DFT (r2SCAN) gives trigonal YbBPO$_5$ in P3$_2$21, trigonal a bulk modulus of 110 GPa.
DFT (r2SCAN) predicts that orthorhombic Y$_3$Ag$_4$Ge$_4$ in Immm, orthorhombic has a bulk modulus of 94 GPa.
DFT (r2SCAN) predicts that tetragonal YPt$_2$Ga$_2$ in P4/nmm, tetragonal has a bulk modulus of 144 GPa.
r2SCAN+rVV10 predicts that tetragonal Pb$_9$TiO$_{11}$ in P4, tetragonal has a bulk modulus of 34 GPa.
DFT (r2SCAN) gives orthorhombic ScFeAl$_2$ in Cmcm, orthorhombic a bulk modulus of 97 GPa.
DFT (r2SCAN) gives rhombohedral MgIrF$_6$ in R-3, rhombohedral a bulk modulus of 32 GPa.
DFT (r2SCAN) predicts that EuOF in R-3m has a bulk modulus of 129 GPa.
PET-MAD-S 1.6 (machine-learned potential) gives monoclinic TaNbGaC in Pm, monoclinic (1 + 1 superlattice) a bulk modulus of 175 GPa.
DFT (r2SCAN) gives tetragonal SrCaPd$_5$Ge$_2$ in P4/mmm, tetragonal a bulk modulus of 92 GPa.
DFT (PBEsol) gives monoclinic Ca$_3$Sn$_2$PbS$_6$ in C2/m, monoclinic a bulk modulus of 61 GPa.
DFT (r2SCAN) gives cubic HfAgAuIn in F-43m, cubic a bulk modulus of 134 GPa.
DFT (r2SCAN) predicts that Ni6BP2 in P-62m has a bulk modulus of 234 GPa.